Mn₆NZn₂ (I4/mmm, #139) by r²SCAN (remark: the magnetic order is undecided) → magnetic moment per atom 0.8 μB/atom
GaMnSc (P4/nmm, #129) by r²SCAN → magnetic moment per atom 0.0 μB/atom
Mg₂MnO₄ (Cmmm, #65) by r2SCAN+U → magnetic moment per atom 0.0 μB/atom
AgBa₂FeO₄ (P4/mmm, #123) by r²SCAN → magnetic moment per atom 0.0 μB/atom
Cl₆Rb₃Y (Fm-3m, #225) by r2SCAN+rVV10 → magnetic moment per atom 0.0 μB/atom
Ba₂Cl₆Ra (P-62m, #189) by r2SCAN0 → magnetic moment per atom 0.0 μB/atom
Mn₅O₈V (F-43m, #216) by r²SCAN → magnetic moment per atom 1.0 μB/atom
RbPbLu4Te4 (R-3m) by r²SCAN → magnetic moment per atom 0.0 μB/atom